According to r2SCAN+rVV10, GdScS3 (Pnma) has a unit-cell volume of 426.0 Å³ and a number of atoms in the cell of 20.